We ran SevenNet-0 (machine-learned potential) on InAlPSb (R3m) and found that its volume of the conventional unit cell (hexagonal axes) is 672.8 Å³ and its number of formula units Z is 6.

We ran MACE-MPA-0 (machine-learned potential) on tetragonal Ag₄NaBr₅ (I4/mmm, tetragonal) and found that its volume of the unit cell (20 atoms) is 509.7 Å³.

We ran r²SCAN+SOC on hexagonal BiAu (P6₃/mmc, hexagonal) and found that its cell volume V is 103.1 Å³ and its number of atoms in the cell is 4.

When tetragonal CuLaBaS₄ (I4mm, tetragonal) is calculated with r²SCAN, the unit cell volume (14 atoms) is 315.3 Å³.

We ran PBE0 on In4GaAs5 (I-4) and found that its volume of the unit cell is 542.7 Å³, its number of atoms in the cell is 20 and its volume per atom is 27.13 Å³.

We ran SevenNet-0 (machine-learned potential) on rhombohedral AlGa₂Sc₂N₅ (R3m, rhombohedral) and found that its conventional cell volume (hexagonal axes, 30 atoms) is 302.6 Å³ and its volume per atom is 10.09 Å³.

When YAuOTe (P3m1) is calculated with MACE-MPA-0 (machine-learned potential), the volume of the conventional unit cell is 94.04 Å³ and the number of atoms in the cell is 4.

When hexagonal BiZn₂ (P6/mmm, hexagonal) is calculated with LDA, the cell volume V is 60.72 Å³ and the number of atoms in the cell is 3.

We ran PBE on hexagonal Mg₃SSe₂ (P-6m2, hexagonal) and found that its unit-cell volume (Z = 2) is 241.6 Å³ and its volume per atom is 20.13 Å³.

When orthorhombic AlAg₄Ca (Cmmm, orthorhombic) is calculated with r²SCAN, the cell volume (Z = 2) is 240.6 Å³.

When orthorhombic Ga₅P₃As₂ (Imm2, orthorhombic) is calculated with r²SCAN, the conventional cell volume is 423.6 Å³, the number of formula units Z is 2 and the volume per atom is 21.18 Å³.

We ran LDA on tetragonal BiYO₂F₂ (P-4m2, tetragonal) and found that its conventional cell volume (6 atoms) is 79.80 Å³ and its volume per atom is 13.30 Å³.